Computed values

DFT (r2SCAN) predicts that monoclinic Na2RaSi2O6 (P2_1, no. 4) has a ⟨q_Bader⟩(Na) of 0.88 e, a ⟨q_Bader⟩(Ra) of 1.68 e, a ⟨q_Bader⟩(Si) of 3.30 e and a ⟨q_Bader⟩(O) of -1.67 e. DFT (r2SCAN) gives monoclinic CaRhIrP2 (C2/m, no. 12) a ⟨q_Bader⟩(Ca) of 1.44 e, a ⟨q_Bader⟩(Rh) of -0.39 e, a ⟨q_Bader⟩(Ir) of -0.41 e and a ⟨q_Bader⟩(P) of -0.32 e.